Within r²SCAN+D3(BJ), ordered PtSe0.25S1.75 (P3m1, No. 156) is found to have a conventional cell volume of 226.1 Å³ and a number of atoms in the cell of 12.
InAl2Sb3 (Imm2, No. 44) was studied in SevenNet-0+D3(BJ) (machine-learned potential), where its conventional cell volume (12 atoms) equals 372.4 Å³ and its volume per atom equals 31.03 Å³.
GeSi3 (R3m) was studied in MS-PBEl, where its conventional cell volume (hexagonal axes) equals 250.4 Å³ and its number of atoms in the cell equals 12.
MnCr2O4 (Fd-3m) was studied in r²SCAN+U+rVV10, where its conventional cell volume (56 atoms) equals 598.6 Å³.
Within r2SCAN, PbTiI6 (P-3m1, No. 164) is found to have a conventional cell volume (32 atoms) of 1581 Å³ and a volume per atom of 49.41 Å³.
InTiZnGa (Pmmm, No. 47) was studied in HSEsol, where its conventional cell volume (4 atoms) equals 65.14 Å³.
Within revTPSS, Ca4Y2Pb2CO (P4/mmm) is found to have a conventional cell volume of 233.4 Å³ and a number of formula units Z of 1.
Within BEEF-vdW, ordered PbS0.4Se0.6 (I4/mmm, No. 139) is found to have a conventional cell volume of 593.3 Å³ and a number of atoms in the cell of 20.
Within MACE-MPA-0 (machine-learned potential), defect stannite zinc indium selenide (I-42m, No. 121) is found to have a conventional cell volume (Z = 2) of 403.8 Å³.
Ta3CN2 (Imm2, No. 44) was studied in PET-MAD-S 1.6 (machine-learned potential), where its conventional cell volume equals 280.3 Å³ and its number of atoms in the cell equals 24.
CaInBrCl2 (Cmcm) was studied in r²SCAN+rVV10, where its conventional cell volume (Z = 4) equals 576.2 Å³.
Within r2SCAN, Cs2ZnCl4 (I4/mmm) is found to have a conventional cell volume (14 atoms) of 435.9 Å³.